Simulation summary

Ti3Ga2O [P4_132]
functional: r2SCAN meta-GGA
calculated energy gap: 0.00 eV

Ag2HgSnSTe3 [Cm], -0.8% (010) biaxial strain
functional: DFT (PBEsol)
calculated energy gap: 0.00 eV

ZnAt2 [I-42d]
functional: HISS
calculated energy gap: 3.13 eV

Rb2LiCdF6 [Fm-3m], -0.5% biaxial strain in the (001) plane
functional: DFT (PBEsol)
calculated energy gap: 0.00 eV

Sc5ZrIn6 [Immm]
functional: r2SCAN meta-GGA
calculated energy gap: 0.00 eV

InGa5NPBi4 [Pmm2], in the InGa5NPSb4 lattice
functional: DFT-LDA
calculated energy gap: 0.00 eV

Pb4CdSe3Te2 [C2/m]
functional: HSE06 hybrid DFT
calculated energy gap: 0.99 eV

TiTa2Se2S4 [P3m1]
functional: HSE06 hybrid DFT
calculated energy gap: 0.00 eV

Ca6MoO8 [I4/mmm]
functional: r²SCAN+U
calculated energy gap: 1.60 eV

PdNiP [P-62m]
functional: HSE06 hybrid DFT
calculated energy gap: 0.00 eV

In2PAs [Pm], +0.5% biaxial strain in the (100) plane
functional: HSE06 hybrid DFT
calculated energy gap: 0.84 eV

Ga2MoWO8F2 [P-4m2], -1.6% uniaxial strain along [100]
functional: HSE06 hybrid DFT
calculated energy gap: 4.89 eV